Simulation summary

crystal	space group	system	theory	remark	result
Li4RhPdTl2	P-4m2	-	r²SCAN	-	imaginary dielectric function ε_2 (interband only) at 0.5 eV 69; imaginary dielectric function ε_2 (interband only) at 0.75 eV 51; imaginary dielectric function ε_2 (interband only) at 1 eV 36; imaginary dielectric function ε_2 (interband only) at 1.25 eV 14; imaginary dielectric function ε_2 (interband only) at 1.5 eV 11; imaginary dielectric function ε_2 (interband only) at 2 eV 8.8
CaPd6Al4	P-6m2	-	r²SCAN	-	unscreened free-electron (Drude) plasma energy 3.97 eV; ħω of the lowest plasmon 15.44 eV; plasmonic quality factor −ε_1/ε_2 at 633 nm 0.43; solar absorptance of an opaque sample 38 %; VLT (10 nm film) 32 %; bandwidth of hyperbolic dispersion 0.00 eV
orthorhombic Ca₂TaWN₅	Cmc2₁	-	r²SCAN	signs depend on the cell's orientation	EO coefficient r33 -3.53 pm/V; EO coefficient r51 3.30 pm/V; EO coefficient r23 -2.92 pm/V; EO coefficient r42 1.16 pm/V; EO coefficient r13 -0.57 pm/V
monoclinic Gd₃(BO₃)₂F₃	C2/c	155Gd Mössbauer resonance	r²SCAN	-	⟨δ⟩ relative to the SmPd₃ source 0.60 mm/s
LaYSc2Au4Al4	C2/m	on the lattice of LaYSc2Au4Ga4	GGA-PBEsol	-	computed band gap 0.00 eV
CoO(100)/c-BN(110) junction	-	-	r2SCAN+rVV10 with HSE06 band edges	-	valence-band edge of CoO above that of BN 1.78 eV; conduction-band edge of CoO above that of BN -0.40 eV
triclinic BiB₄O₆(OH)₃	P1̄	n-type carriers	r2SCAN + SOC	The electrons are so heavy that they may hop rather than move in bands, which the calculation assumes	Seebeck coefficient at 900 K and a carrier concentration of 1e+18 cm⁻³ -755 μV/K; Seebeck coefficient at 900 K and a carrier concentration of 1e+19 cm⁻³ -557 μV/K; Seebeck coefficient at 900 K and a carrier concentration of 1e+20 cm⁻³ -358 μV/K; Seebeck coefficient at 900 K and a carrier concentration of 1e+21 cm⁻³ -154 μV/K
rhombohedral barium fluorotitanate	R3̄m	p-type conduction	HSE06 + SOC	-	Seebeck coefficient at 900 K and a carrier concentration of 1e+18 cm⁻³ 798 μV/K; Seebeck coefficient at 900 K and a carrier concentration of 1e+19 cm⁻³ 600 μV/K; Seebeck coefficient at 900 K and a carrier concentration of 1e+20 cm⁻³ 402 μV/K; Seebeck coefficient at 900 K and a carrier concentration of 1e+21 cm⁻³ 208 μV/K
orthorhombic Y₂Fe₂In	Cmmm	-	r²SCAN	metallic, and in good metals electrons carry most of the heat	bulk-to-shear modulus ratio 1.84; longitudinal speed of sound 4.38 km s⁻¹; speed of sound (transverse waves) 2.46 km s⁻¹; average sound speed v_avg 2.73 km s⁻¹; Debye temperature 292 K; minimum phonon thermal conductivity 0.67 W/(m K)
orthorhombic YPd₂Si	Pnma	-	r²SCAN	-	average net Bader charge per Y atom 1.77 e; average net Bader charge per Pd atom -0.90 e; average net Bader charge per Si atom 0.03 e
tetragonal Mg₂Co₂Ge	P4/mbm	-	r²SCAN	-	crystal density 5.27 g/cc
monoclinic Na₂AcNpO₆	P2₁/c	-	r2SCAN + SOC	-	valence-band spin splitting 0.00 meV; valence-band linear Rashba/Dresselhaus spin-splitting coefficient 0.00 eV Å; conduction-electron spin splitting 0.00 meV; linear spin-splitting coefficient of the conduction band 0.00 eV Å
Ho2O2(CN2)	P-3m1	-	HSE	4f levels left out	computed band gap 5.21 eV
monoclinic Sc₄SSe₅	C2/m	-	AM05	-	DOS within ~0.2 eV of E_F 0.137 states/eV per atom
orthorhombic ScPtAl₄	Cmcm	-	r²SCAN	-	reflectance (λ = 450 nm) 62 %; reflectance (λ = 550 nm) 59 %; reflectance (λ = 633 nm) 60 %; reflectance (λ = 650 nm) 60 %
monoclinic Mg₂WSe₄	C2/m	-	r2SCAN+rVV10	-	formation enthalpy -0.81 eV per atom